Calculated properties

Ta3Nb4Au (space group Pmmm) | r2SCAN meta-GGA | bare intraband plasma frequency ħω_p: 5.16 eV | smallest principal Drude plasma energy ħω_p: 4.77 eV | first (lowest) plasmon energy: 20.81 eV | Q_LSP (−ε′/ε″) at 633 nm: 0.36 | opaque-surface solar absorptance α_sol: 33 % | fraction of daylight transmitted by a 10-nm-thick film: 21 %
C15H15F3N2O2S (space group P-1) | r2SCAN+rVV10 shifted to the HSE06 gap | n(0): 1.75 | high-frequency relative permittivity: 3.05 | index of refraction at 589 nm: 1.80 | long-wavelength birefringence: 0.142 | optical anisotropy Δn (589 nm): 0.190 | Abbe no.: 18
Sc3MgO (space group Pm-3m) | HSE06 hybrid DFT | formation energy per atom: -1.26 eV/atom
ScZrAg2 (space group P4mm) | r2SCAN meta-GGA | 450 nm reflectance: 56 % | 550 nm reflectance: 57 % | 633 nm reflectance: 56 % | 650 nm reflectance: 56 %